CeNpAsO (space group P21) by r2SCAN+rVV10 → mean Bader basin volume (Ce) 21.7 Å³, mean Bader basin volume (Np) 27.4 Å³, mean Bader basin volume (As) 32.5 Å³, mean Bader basin volume (O) 14.2 Å³
Ag3O (space group P21/m) by r²SCAN → reflectance (450 nm) 34 %, reflectance (550 nm) 34 %, reflectance (633 nm) 34 %, reflectance (650 nm) 35 %
silver molybdate (Ag2MoO4) (space group Cm) by r²SCAN → nearest neighbours (Mo–O) 1.77 Å, nearest neighbours (Ag–O) 2.30 Å
Cu2MgSiTe4 (space group I-42m) by MPB, on r2SCAN with the gap of HSE06 → least pitch of two waveguides at 1550 nm 1242 nm
CaLa5Si12ON21 (space group Cm) by HSE06 → net moment 0.00 μB per atom
SrNb6Sn6 (space group P6/mmm) by r²SCAN → interband ε2 (0.5 eV) 51, interband ε2 (0.75 eV) 55, interband ε2 (1 eV) 37, interband ε2 (1.25 eV) 28, interband ε2 (1.5 eV) 25, interband ε2 (2 eV) 18
SrIr2SiAs (space group I4mm) by r²SCAN → states at the Fermi level per eV per atom of its element (Sr 4d) 0.31, states at the Fermi level per eV per atom of its element (Ir 5d) 0.26, states at the Fermi level per eV per atom of its element (Si 3p) 0.13, states at the Fermi level per eV per atom of its element (As 4s) 0.018, states at the Fermi level per eV per atom of its element (As 4p) 0.23
CsPaPt2Sb2 (space group P-3m1) by r2SCAN+rVV10 → calculated band gap with spin-orbit coupling 0.00 eV
Ba2MnSbO6 (space group I4/mmm) by r2SCAN+U → mean Bader charge (Ba) 1.59 e, mean Bader charge (Mn) 1.85 e, mean Bader charge (Sb) 3.01 e, mean Bader charge (O) -1.34 e
double perovskite NaBa2IO6 by r²SCAN → calculated least direct gap with spin-orbit coupling 3.26 eV
Ag3Sb4Te8 (space group C2/m) by r2SCAN+rVV10 → volume 29.1 Å³ per atom
La2Ir3CuAl4 (space group C222), neutral Cu_La center, 30-atom cell, chemical potentials of the pure elements by rev-vdW-DF2 (remark: doubtful: it includes the strain energy of another functional's geometry) → defect formation energy 3.17 eV